Compound	Case	Method	Remark	Hole mobility at room temperature averaged over x, y and z [cm² V⁻¹ s⁻¹]	experiment
herzenbergite (SnS)	+3% biaxial strain in the (100) plane	PBEsol on HSE06 bands + SOC	doubtful	24.06	SnS (Pnma): hole mobility 90 cm²/(V s) (single crystal, 1e+18 carriers per cm³, 300 K, p-type)